First-principles data

Sc3Mg7 [C2/m] by r2SCAN -> interband ε_2 at 3 eV 8.3, interband ε_2 at 5 eV 5.0
Nb2MnFe [Fm-3m] by r2SCAN -> interband ε_2 at 0.5 eV 71, interband ε_2 at 0.75 eV 47, interband ε_2 at 1 eV 45, interband ε_2 at 1.25 eV 36, interband ε_2 at 1.5 eV 39, interband ε_2 at 2 eV 39